First-principles data

Pd<sub>2</sub>Pt<sub>6</sub>Ga in #136 by r²SCAN => occupation n_4p per Ga atom 2.2, occupied Ga 4p band center relative to the Fermi level -4.62 eV
NbTe<sub>5</sub> in #63 by r²SCAN+rVV10 => occupation n_4d per Nb atom 4.3, occupied Nb 4d band center relative to the Fermi level -2.92 eV, occupation n_5s per Te atom 1.9, occupied Te 5s band center relative to the Fermi level -11.76 eV, occupation n_5p per Te atom 4.1, occupied Te 5p band center relative to the Fermi level -3.50 eV
LaSb<sub>3</sub>O<sub>9</sub> in #63, calculated at 600 K by r²SCAN => phonon thermal conductivity 3.6 W/m-K, isotopically pure lattice thermal conductivity 3.6 W/m-K, κ<sub>ph</sub> with boundary scattering for 100 nm grains 2.9 W/m-K, lattice component of thermal diffusivity 1.3 mm²/s, heat capacity at constant volume (C<sub>v</sub>) 2.86 MJ/(m³ K), heat-capacity-weighted phonon–phonon linewidth in per cent of frequency 2.8
Ba3SbBO3 in P63/mmc by r²SCAN => elastic shear modulus 28 GPa, Young's modulus (Y) 71 GPa